MgAgSe2O6 (C2/m, #12), +2.4% uniaxial strain along [100], other dimensions held; DFT-PBEsol (remark: without LO-TO splitting); highest-frequency Γ mode without LO–TO splitting: 895 cm⁻¹
CsKNaYCl6 (F-43m); DFT-PBEsol (remark: doubtful; without LO-TO splitting); highest-frequency Γ mode without LO–TO splitting: 291 cm⁻¹
ScGeS (P4/nmm, #129); MACE-MPA-0 (machine-learned potential) (remark: without LO-TO splitting); highest-frequency Γ mode without LO–TO splitting: 255 cm⁻¹
TiRhCu (C2/c, #15), +3% biaxial strain in the (010) plane; DFT-r2SCAN (remark: without LO-TO splitting); highest-frequency Γ mode without LO–TO splitting: 264 cm⁻¹
SnPtS4 (P2/m, #10); PET-OMAD-S (machine-learned potential) (remark: without LO-TO splitting); highest-frequency Γ mode without LO–TO splitting: 360 cm⁻¹
YGa (Cmcm, #63), on the lattice of YSi; DFT-PBEsol (remark: without LO-TO splitting); highest-frequency Γ mode without LO–TO splitting: 237 cm⁻¹
Zn2LaInSi (I4mm, #107); DFT-PBEsol (remark: without LO-TO splitting); highest-frequency Γ mode without LO–TO splitting: 315 cm⁻¹
CuGaSiTe4 (I-4, #82); DFT-PBEsol (remark: without LO-TO splitting); highest-frequency Γ mode without LO–TO splitting: 343 cm⁻¹
Cs2SrCdBi2 (P-4m2, #115), on the lattice of Cs2SrMgBi2; DFT-r2SCAN (remark: without LO-TO splitting); highest-frequency Γ mode without LO–TO splitting: 137 cm⁻¹
WPt5 (P-62m, #189), at 4.5 GPa; EAM (force field) (remark: without LO-TO splitting); highest-frequency Γ mode without LO–TO splitting: 156 cm⁻¹
YRuSi (Pnma, #62); DFT-r2SCAN (remark: without LO-TO splitting); highest-frequency Γ mode without LO–TO splitting: 354 cm⁻¹
TlLu(CO3)2 (C2/c, #15); DFT-r2SCAN (remark: without LO-TO splitting); highest-frequency Γ mode without LO–TO splitting: 1504 cm⁻¹